r2SCAN+rVV10 gives RbGa(NH2)4 [P4/n] a unit cell volume (28 atoms) of 261.5 Å³ and a volume per atom of 9.340 Å³.
Stillinger-Weber (force field) predicts that Cd2STe [P-4m2] has a unit cell volume of 116.5 Å³, a number of formula units Z of 1 and a volume per atom of 29.13 Å³.
r²SCAN gives Hf6Cu7Zn16 [Fm-3m] a unit cell volume of 1692 Å³, a number of atoms in the cell of 116 and a volume per atom of 14.59 Å³.
HSE predicts that CaHfN2 [P4/nmm] has a unit cell volume (Z = 2) of 124.9 Å³ and a volume per atom of 15.61 Å³.
DFT-LDA gives Sc3SnO [Pm-3m] a unit cell volume (Z = 1) of 82.43 Å³ and a volume per atom of 16.49 Å³.
rigid-ion Morse (force field) predicts that zinc metastannate (ZnSnO3) [C2/m] has a unit cell volume (20 atoms) of 242.4 Å³.
SevenNet-l3i5 (machine-learned potential) predicts that Ti3C2Ge [P63/mmc] has a unit cell volume of 149.2 Å³, a number of atoms in the cell of 12 and a volume per atom of 12.43 Å³.
r²SCAN predicts that potassium aluminum hydride (KAlH4) [Pnma] has a unit cell volume (Z = 4) of 364.1 Å³.
PET-MAD-S 1.6+D3(BJ) (machine-learned potential) predicts that selenium (Se) [P3121] (remark: doubtful: it relaxed to a cell whose proportions differ from the given one's by over 8%) has a unit cell volume of 82.77 Å³ and a number of atoms in the cell of 3.
r²SCAN gives LiLuF4 [P4/nbm] a unit cell volume of 135.4 Å³ and a number of atoms in the cell of 12.
r²SCAN gives ZnW2O5 [P21] a unit cell volume of 721.3 Å³, a number of formula units Z of 8 and a volume per atom of 11.27 Å³.
PW91 gives zinc(II) selenide (ZnSe) a unit cell volume (8 atoms) of 187.2 Å³.
PET-OMat-S (machine-learned potential) predicts that Ca2Pt2Zn [Immm] has a unit cell volume of 214.6 Å³ and a number of atoms in the cell of 10.
r²SCAN predicts that CsSnBi [P63mc] has a unit cell volume of 264.1 Å³ and a number of atoms in the cell of 6.
r2SCAN+U predicts that KPu2Br6 [P-31m] has a unit cell volume (9 atoms) of 353.7 Å³ and a volume per atom of 39.30 Å³.
r²SCAN predicts that YSc3Hf [Pmma] has a unit cell volume (10 atoms) of 252.5 Å³ and a volume per atom of 25.25 Å³.